{"compound": "Mg2Zr intermetallic", "space_group": "I4/mmm", "method": "r²SCAN", "states at the Fermi level [per eV per atom]": 0.35}
{"compound": "RhPt2Au intermetallic", "space_group": "R-3m", "method": "r²SCAN", "states at the Fermi level [per eV per atom]": 0.96}
{"compound": "nickel cobalt iron sulfide NiCo16FeS16", "space_group": "P4/mmm", "method": "r²SCAN", "states at the Fermi level [per eV per atom]": 0.30}
{"compound": "niobium silicide Nb5Si3", "space_group": "I4/mcm", "method": "r²SCAN", "states at the Fermi level [per eV per atom]": 0.37}
{"compound": "Sr2Rh3Sn5 intermetallic", "space_group": "Ibam", "method": "r²SCAN", "states at the Fermi level [per eV per atom]": 0.59}
{"compound": "PSbY3", "space_group": "Pnma", "method": "r²SCAN+rVV10", "states at the Fermi level [per eV per atom]": 0.55}
{"compound": "scandium rhodium silicide Sc3Rh5Si2", "space_group": "P4/mbm", "method": "r²SCAN", "states at the Fermi level [per eV per atom]": 0.26}
{"compound": "lanthanum zinc nitride La2Zn2N3", "space_group": "C2/m", "method": "r²SCAN", "states at the Fermi level [per eV per atom]": 0.15}
{"compound": "BBr6Y4", "space_group": "C2/c", "method": "r²SCAN+rVV10", "states at the Fermi level [per eV per atom]": 0.30}
{"compound": "Ba3Ni7Al2 intermetallic", "space_group": "R-3m", "method": "r²SCAN", "states at the Fermi level [per eV per atom]": 0.57}
{"compound": "Ta2WFe intermetallic", "space_group": "Fm-3m", "method": "r²SCAN", "states at the Fermi level [per eV per atom]": 0.58}
{"compound": "RhAl4", "space_group": "C2/c", "method": "r²SCAN", "states at the Fermi level [per eV per atom]": 0.22}
{"compound": "ZrMn4Si2", "space_group": "P42/mnm", "method": "r²SCAN", "states at the Fermi level [per eV per atom]": 0.49}
{"compound": "NiRh2Cu intermetallic", "space_group": "I-4m2", "method": "r²SCAN", "states at the Fermi level [per eV per atom]": 1.18}
{"compound": "Rh2PdCu9", "space_group": "P4/mmm", "method": "r²SCAN", "states at the Fermi level [per eV per atom]": 0.73}
{"compound": "Sr2Zn15Al2 intermetallic", "space_group": "R-3m", "method": "r²SCAN", "states at the Fermi level [per eV per atom]": 0.18}
{"compound": "Hf5Co4Ru intermetallic", "space_group": "P4/mmm", "method": "r²SCAN", "states at the Fermi level [per eV per atom]": 0.38}
{"compound": "Hf3Pd2Cu intermetallic", "space_group": "P4/mmm", "method": "r²SCAN", "states at the Fermi level [per eV per atom]": 0.89}
{"compound": "lanthanum copper antimonide LaCuSb2", "space_group": "P4/nmm", "method": "r²SCAN+rVV10", "states at the Fermi level [per eV per atom]": 0.36}
{"compound": "palladium titanium silicide Pd2TiSi", "space_group": "Cmcm", "method": "r²SCAN", "states at the Fermi level [per eV per atom]": 0.76}
{"compound": "BSb2Zr6", "space_group": "P-62m", "method": "r²SCAN", "states at the Fermi level [per eV per atom]": 0.31}
{"compound": "Ni3Pt intermetallic", "space_group": "P6_3/mmc", "method": "r²SCAN", "states at the Fermi level [per eV per atom]": 0.91}
{"compound": "YAu2GaAl intermetallic", "space_group": "P4/nmm", "method": "r²SCAN", "states at the Fermi level [per eV per atom]": 0.39}
{"compound": "Ge2Sc6Se3Sn", "space_group": "C2/m", "method": "r²SCAN", "states at the Fermi level [per eV per atom]": 0.20}